| Formula | Space group | Functional | Result |
|---|---|---|---|
| Ga3MnLa | I-4m2, #119 | r²SCAN | quadrupole coupling size (Mn) 33.0 MHz; highest NQR line (Mn) 9.91 MHz |
| LuGdO3 | Pnma, #62 | r²SCAN | quadrupole coupling size (Lu) 982 MHz; highest NQR line (Lu) 205 MHz |